[r²SCAN] SnPd2Ca2 (C2/c): energy above hull = 0.0 meV/atom, cohesive energy = 3.94 eV/atom, states at Fermi level = 0.63 per eV per atom, unenhanced Sommerfeld coefficient = 7.40 mJ/(mol K²), density = 5.99 g/cm³, formation energy with spin-orbit coupling = -0.813 eV/atom
[r2SCAN+rVV10] GePO3F (P2_1/c): isochoric heat capacity (50 K) = 23.4 J/(mol K), isochoric heat capacity (100 K) = 49.2 J/(mol K), isochoric heat capacity (200 K) = 82.8 J/(mol K), isochoric heat capacity (298 K) = 102.6 J/(mol K), isochoric heat capacity (600 K) = 130.8 J/(mol K), isochoric heat capacity (1000 K) = 142.2 J/(mol K)